Computed values

At the HSE06+SOC level, Zn at the Al position (site 6 of 6) in Al3PAsSb (No. 1) (1/24 substitution) (remark: doubtful: the cells may be in different spin or electronic states, so their differences needn't come from the stated change) shows a calculated widest gap near the Fermi level of 0.527 eV.
At the r2SCAN level, LaZn2 (Fd-3m) shows a wavelength (dip in reflectance) of 700 nm and a reflectance (dip in reflectance) of 63 %.
According to HSE06, Eu2HI2F (P-4m2) has a calculated least direct gap of 3.05 eV and a calculated band gap with spin-orbit coupling of 2.70 eV.
At the SevenNet-0 (machine-learned potential) level, Li2CdSiTe4 (P1) shows a lowest optical phonon at the zone centre (negative if imaginary) of 28.96 cm⁻¹.